Simulation summary

Crystal & Symmetry & Theory & Highest phonon energy [meV] \\
\hline
InNi$_{4}$Tm & F$\bar{4}$3m & r²SCAN & 38 \\